Simulation summary

With r²SCAN, we obtain for Si3Te5Se in P21/c a unit cell volume (36 atoms) of 1191 Å³.

With SevenNet-l3i5 (machine-learned potential), we obtain for monoclinic InGa₃N₃Sb in Cm, monoclinic a unit cell volume (16 atoms) of 305.8 Å³.

With r²SCAN, we obtain for Hf6Zr2C in P21/m a unit cell volume (Z = 8) of 1483 Å³.

Calculations on orthorhombic CoCu₃ in Cmmm, orthorhombic with GGA-PBEsol yield a unit cell volume (8 atoms) of 89.22 Å³.

With GGA-PBE, we obtain for orthorhombic SrSn₂Se₄ in Fdd2, orthorhombic a unit cell volume (224 atoms) of 6996 Å³.

Calculations on monoclinic La₆Rh₂O in P2₁/c, monoclinic with r²SCAN yield a unit cell volume (Z = 2) of 500.9 Å³ and a volume per atom of 27.83 Å³.

With GGA-PBEsol, we obtain for V3Mo2 in R-3m a unit cell volume (hexagonal axes, Z = 3) of 207.2 Å³.

With rev-vdW-DF2, we obtain for rhombohedral B₂CSe in R3m, rhombohedral a unit cell volume (hexagonal axes, Z = 3) of 134.8 Å³.

Calculations on Li2SrO2 in P-3m1 with r2SCAN+rVV10 yield a unit cell volume (5 atoms) of 59.20 Å³ and a volume per atom of 11.84 Å³.

Calculations on W5MoSi2 in P-4m2 with GGA-PBEsol yield a unit cell volume of 117.2 Å³ and a number of atoms in the cell of 8.

With PBE+U, we obtain for tetragonal Co₃TlO₄ in I4/m, tetragonal a unit cell volume (Z = 4) of 427.5 Å³ and a volume per atom of 13.36 Å³.

With EAM (force field), we obtain for α-Al a unit cell volume (4 atoms) of 66.43 Å³ and a volume per atom of 16.61 Å³.